First-principles data

1. amorphous Zr37La31Al25Nb7 oxide: r2SCAN+rVV10 (remark: a learned potential made the glass) vibrational entropy at 300 K 2.37 k_B per atom, zero-point energy 68.4 meV/atom
2. NaCl-type thorium mononitride (ThN): r2SCAN meta-GGA mean linear thermal expansion coefficient at 300 K 6.511 10⁻⁶/K, mean Grüneisen parameter at 300 K 1.676, heat capacity at constant pressure at 300 K 45.78 J/(mol K), entropy at 298.15 K 58.86 J/(mol K); vs experiment: linear thermal expansion coefficient 7.38 10⁻⁶/K (rock salt), heat capacity 45.2 J/(mol K) (298 K), standard entropy 56.07 J/(mol K) (298 K)
3. Fe₅Al (Cmmm, #65): r2SCAN meta-GGA energy above hull 40 meV/atom, cohesive energy 4.58 eV/atom, states at Fermi level 0.67 per eV per atom, unenhanced Sommerfeld coefficient 9.48 mJ/(mol K²), density 7.02 g/cm³
4. NiRh6Ir2 (P-1): r2SCAN meta-GGA energy above hull 54 meV/atom, cohesive energy 5.69 eV/atom, states at Fermi level 1.30 per eV per atom, unenhanced Sommerfeld coefficient 27.63 mJ/(mol K²), density 14.4 g/cm³, formation energy with spin-orbit coupling 0.027 eV/atom
5. amorphous Mo₇₂Ti₁₆Y₁₂ alloy: r2SCAN meta-GGA (remark: a learned potential made the glass; some cells are partly ordered) vibrational entropy at 300 K 4.20 k_B per atom, zero-point energy 29.5 meV/atom
6. MnNi₅Ga₆ (Immm, #71): PBEsol+DMFT (remark: not the ground state) electronic heat capacity coefficient γ 42.07 mJ/(mol K²)
7. a-La₂O₃-TiO₂-Y₂O₃ (molar ratio 61.7:26.1:12.2): r2SCAN+rVV10 (remark: a learned potential made the glass) vibrational entropy at 300 K 2.97 k_B per atom, zero-point energy 53.7 meV/atom
8. TiW (Cmmm): r2SCAN meta-GGA isochoric heat capacity (50 K) 12.4 J/(mol K), isochoric heat capacity (100 K) 31.0 J/(mol K), isochoric heat capacity (200 K) 43.6 J/(mol K), isochoric heat capacity (298 K) 46.8 J/(mol K), isochoric heat capacity (600 K) 49.2 J/(mol K), isochoric heat capacity (1000 K) 49.6 J/(mol K)
9. K₅Np₃O₁₂ (P-62m, #189): r2SCAN meta-GGA energy above hull 32 meV/atom, cohesive energy 5.24 eV/atom, states at Fermi level 0.71 per eV per atom, unenhanced Sommerfeld coefficient 33.6 mJ/(mol K²), density 5.32 g/cm³, formation energy with spin-orbit coupling -2.711 eV/atom
10. Ca₃Ga₅ (Cmcm, #63): r2SCAN meta-GGA vibrational entropy (50 K) 26.4 J/(mol K), vibrational entropy (100 K) 97.6 J/(mol K), vibrational entropy (200 K) 210.4 J/(mol K), vibrational entropy (298 K) 285.6 J/(mol K), vibrational entropy (600 K) 421.6 J/(mol K), vibrational entropy (1000 K) 522.4 J/(mol K)
11. ZrNiSiP (P4/nmm): r2SCAN meta-GGA energy above hull 103 meV/atom, cohesive energy 5.52 eV/atom, states at Fermi level 0.67 per eV per atom, unenhanced Sommerfeld coefficient 6.36 mJ/(mol K²), density 5.90 g/cm³
12. In₇RhGeO₈ (F-43m, #216): r2SCAN meta-GGA isochoric heat capacity (50 K) 83 J/(mol K), isochoric heat capacity (100 K) 182 J/(mol K), isochoric heat capacity (200 K) 301 J/(mol K), isochoric heat capacity (298 K) 355 J/(mol K), isochoric heat capacity (600 K) 403 J/(mol K), isochoric heat capacity (1000 K) 416 J/(mol K)
13. Y₂Rh₃PtGe₄ (P-4m2, #115): r2SCAN meta-GGA energy above hull 51 meV/atom, cohesive energy 5.49 eV/atom, states at Fermi level 0.37 per eV per atom, unenhanced Sommerfeld coefficient 8.8 mJ/(mol K²), density 9.14 g/cm³, formation energy with spin-orbit coupling -0.905 eV/atom
14. SrNiRhGe₂ (P4/nmm, #129): r2SCAN meta-GGA energy above hull 27 meV/atom, cohesive energy 4.59 eV/atom, states at Fermi level 0.41 per eV per atom, unenhanced Sommerfeld coefficient 4.85 mJ/(mol K²), density 7.34 g/cm³
15. TaMoSi (P-62m, #189): r2SCAN meta-GGA energy above hull 0.0 meV/atom, cohesive energy 6.65 eV/atom, states at Fermi level 0.31 per eV per atom, unenhanced Sommerfeld coefficient 2.19 mJ/(mol K²), density 11.08 g/cm³, formation energy with spin-orbit coupling -0.570 eV/atom
16. Mo2N (Pmmn): r2SCAN meta-GGA energy above hull 2 meV/atom, cohesive energy 5.71 eV/atom, states at Fermi level 0.33 per eV per atom, unenhanced Sommerfeld coefficient 2.34 mJ/(mol K²), density 9.53 g/cm³; vs experiment: Mo2N (phase not stated): density 9.46 g/cm³
17. Ce₂Fe₂O₃S₂ (I4/mmm, #139): r2SCAN meta-GGA energy above hull 67 meV/atom, cohesive energy 5.83 eV/atom, states at Fermi level 0.67 per eV per atom, unenhanced Sommerfeld coefficient 14.22 mJ/(mol K²), density 6.05 g/cm³
18. La₂AgPO₂ (P6₃/mmc, #194): r2SCAN, harmonic ratio of the lowest phonon gap's upper edge to its lower (1 if there is no gap) by r2SCAN 1.05, zero-point energy by r2SCAN 38.4 meV per atom, vibrational entropy at 298 K by r2SCAN 185.4 J/(mol K)
19. MnPt₃O₆ (Cmmm, #65): r2SCAN+U isochoric heat capacity (50 K) 28 J/(mol K), isochoric heat capacity (100 K) 74 J/(mol K), isochoric heat capacity (200 K) 141 J/(mol K), isochoric heat capacity (298 K) 183 J/(mol K), isochoric heat capacity (600 K) 228 J/(mol K), isochoric heat capacity (1000 K) 241 J/(mol K)
20. ScMnAl (Imma): PBEsol+DMFT electronic heat capacity coefficient γ 18.003 mJ/(mol K²)
21. CuGa₂AsTe₂ (I-4m2, #119): r2SCAN+rVV10 vibrational entropy (50 K) 31.2 J/(mol K), vibrational entropy (100 K) 84.6 J/(mol K), vibrational entropy (200 K) 167.4 J/(mol K), vibrational entropy (298 K) 223.2 J/(mol K), vibrational entropy (600 K) 324.6 J/(mol K), vibrational entropy (1000 K) 400.8 J/(mol K)
22. La₃ScIn₂ (Ibam, #72): r2SCAN meta-GGA energy above hull 53 meV/atom, cohesive energy 3.88 eV/atom, states at Fermi level 0.59 per eV per atom, unenhanced Sommerfeld coefficient 8.28 mJ/(mol K²), density 5.89 g/cm³
23. Nb3MnFe2 (P4/mmm): PBEsol+DMFT electronic heat capacity coefficient γ 46.062 mJ/(mol K²)
24. YPo (Fm-3m, #225): r2SCAN+rVV10 cohesive energy 4.53 eV/atom, states at Fermi level 0.67 per eV per atom, unenhanced Sommerfeld coefficient 3.16 mJ/(mol K²), density 7.90 g/cm³, formation energy with spin-orbit coupling -1.020 eV/atom